Calculated properties

Formula & Space group & Case & Method & Remark & Result \\
\hline
Ba3Ir(CN)3 & P63/m & C vacancy & r2SCAN with HSE06 band edges & - & zero-phonon line energy E$_{ZPL}$ for capture of a hole by the defect with charge -1 0.64 eV; relaxation energy for hole capture in charge state -1 0.33 eV; ⟨ħω⟩ (h⁺ capture, initial q = -1) 56 meV; classical barrier for nonradiative hole capture in charge state -1 0.08 eV \\
C$_{12}$H$_{12}$Cl$_2$CoN$_2$ & P$\bar{1}$, triclinic & - & r2SCAN+rVV10 & - & pressure derivative of the band gap -30.0 meV/GPa; calculated slope of E$_g$ versus the natural logarithm of volume 0.43 eV; calculated direct band gap deformation potential ∂E$_g$,dir/∂ln V 0.39 eV; volume scaling exponent of the magnetic moment 0.03; bulk modulus (K) 14.3 GPa \\
V$_2$TaC$_3$ & P4/nmm, tetragonal & - & HSE06 & - & calculated band gap E$_g$ 0.0 eV \\
NiSc & Pm$\bar{3}$m, cubic & - & r²SCAN & metallic, and in good metals electrons carry most of the heat & electronic thermal conductivity κ$_e$ at 300 K estimated using the Wiedemann-Franz law 88 W/mK; K/G 2.40; longitudinal wave velocity 5.74 km s⁻¹; transverse sound velocity 2.97 km s⁻¹; average speed of sound 3.33 km s⁻¹; Debye temperature θ$_D$ 397 K; κ$_L$,min 1.0 W/mK \\
zinc gallium selenide & P$\bar{4}$2m, tetragonal & mobile electrons & HSE06 + SOC & - & thermoelectric power (TEP) at 900 K with doping of 1e+18 per cubic centimetre -440 μV/K; thermoelectric power (TEP) at 900 K with doping of 1e+19 per cubic centimetre -254 μV/K; thermoelectric power (TEP) at 900 K with doping of 1e+20 per cubic centimetre -135 μV/K \\
Rh$_4$Ca$_2$Ge$_3$Sb & P$\bar{4}$m2, tetragonal & - & r²SCAN & - & ⟨V$_{Bader}$⟩(Ca) 13.6 Å3; ⟨V$_{Bader}$⟩(Rh) 21.3 Å3; ⟨V$_{Bader}$⟩(Ge) 17.5 Å3; ⟨V$_{Bader}$⟩(Sb) 21.2 Å3 \\
Ba$_2$TeSe & R$\bar{3}$m, rhombohedral & point defect V$_\text{Se}$[0], selenium-rich environment & r2SCAN+rVV10 & - & formation energy E$_f$ 5.0 eV \\
GaZnAg$_3$Mg & P2$_1$/m, monoclinic & - & r²SCAN & - & unsigned quadrupole coupling constant (QCC) of Zn 5.54 MHz; maximum zinc nuclear quadrupole resonance (NQR) frequency 1.52 MHz; electric field gradient V$_{zz}$ at Ga -3.53 ×10²¹ V/m²; Ga-site field-gradient asymmetry parameter 0.75; unsigned quadrupole coupling constant (QCC) of Ga 14.6 MHz; maximum gallium nuclear quadrupole resonance (NQR) frequency 7.95 MHz \\